Computed values

r²SCAN run on Y3HfSn8 (P-1) finished: conventional cell volume = 607.0 Å³, number of formula units Z = 2, volume per atom = 25.29 Å³
SevenNet-l3i5 (machine-learned potential) run on hawleyite (CdS) finished: cell volume = 209.6 Å³, number of atoms in the cell = 8, volume per atom = 26.20 Å³
Stillinger-Weber (force field) run on ZnTe (P42/mnm) finished: conventional cell volume (8 atoms) = 250.6 Å³
PBE run on ZrCo3B2 (P6/mmm) finished: unit-cell volume (Z = 1) = 62.04 Å³
PBE run on K2ReH9 (P-62m) finished: volume of the conventional unit cell = 449.3 Å³, number of formula units Z = 3
PET-MAD-S 1.6 (machine-learned potential) run on CsCl-type LaZn finished: unit cell volume = 52.45 Å³, number of formula units Z = 1
r²SCAN run on Ga2S3 (C2/m) finished: unit cell volume = 389.8 Å³, number of formula units Z = 4
PBEsol run on α-PbO2-type GeO2 (Pbcn) finished: volume of the unit cell (12 atoms) = 110.8 Å³